HfO2 in Pca21, Mg on Hf's site next to Mg on Hf's site
functional: PBE0
remark: the host may rearrange around Mg_Hf(0)
binding energy of the complex for Mg_Hf^{-2} + Mg_Hf^{0} -> (Mg_Hf–Mg_Hf)^{-2} (positive = bound): 1.10 eV

YAgZn17 in R3m
functional: DFT-r2SCAN
spectral position of the reflectivity minimum: 610 nm
minimum reflectance of the dip: 67 %

orthorhombic BeHgCuSe3 in Imm2, no. 44, lattice fixed to that of BeHgCuS3
functional: DFT-PBEsol
DOS near EF (about ±0.2 eV): 0.284 states/eV per atom

Rb2LiAlF6 in Fm-3m
functional: DFT-r2SCAN
calculated direct gap Eg,dir: 8.736 eV